First-principles data

According to PET-OMat-S (machine-learned potential), RuNiSi4 (R-3m) has a unit-cell volume (hexagonal axes) of 258.1 Å³ and a number of atoms in the cell of 18.
At the DFT (r2SCAN) level, Mn$_{2}$PdGe (No. 123) shows a unit-cell volume of 60.27 Å³ and a number of atoms in the cell of 4.
According to hybrid DFT (HSE06), Pb$_{2}$HfO$_{4}$ (No. 139) has a unit-cell volume of 217.1 Å³, a number of formula units Z of 2 and a volume per atom of 15.51 Å³.
According to DFT (r2SCAN), Y$_{4}$Ni$_{3}$Pt (No. 25) has a unit-cell volume (Z = 1) of 165.3 Å³.